Formula & Symmetry & System & Theory & Computed energy gap [eV] & measured \\
\hline
BeFeF5 & Pnma & - & r2SCAN+U & 4.36 & - \\
trigonal potassium hexafluorogermanate & - & - & HSE06 & 8.74 & - \\
BeHg$_4$Se$_5$ & I$\bar{4}$ & (100) in-plane biaxial strain of -0.8% & SOGGA & 0.00 & - \\
SiSeS & Ima2 & - & r2SCAN+rVV10 & 2.53 & - \\
MgBe7S5Se3 & P3m1 & - & vdW-DF2 & 2.76 & - \\
Ca$_{0.75}$Y$_{0.25}$TiO$_3$ & Pnma & random-alloy phase & HSE06 & 0.64 & - \\
NiAsO4 & I41md & - & r2SCAN+U & 0.31 & - \\
Mg$_5$OTe$_4$ & I$\bar{4}$m2 & - & r2SCAN+D3(BJ) & 2.96 & - \\
CdI2-type hafnium disulfide & - & under 1 GPa pressure & HSE06+D3(BJ) & 1.70 & HfS2 (P-3m1): band gap = 1.96 eV (n-type) \\
Fr$_2$AuBr$_7$ & I4/mmm & - & HSE06 & 1.95 & - \\
La3YbCu2O8 & P4mm & - & r2SCAN+U & 0.62 & - \\
CsZnP & I4/mmm & - & HSE06 & 1.57 & - \\